TlIBr [#52], wavelength: 355, thickness: 2000, diameter: 50, bias: 3, gap: HSE06, bands: semilocal; a photodiode's simulation (drift-diffusion, with HSE06's gap and AMSET on r2SCAN's bands); photodetector bandwidth 0.58 GHz; QE at 355 nm 100 %; efficiency-bandwidth product 0.58 GHz; saturation photocurrent per unit area 31.2 A/cm²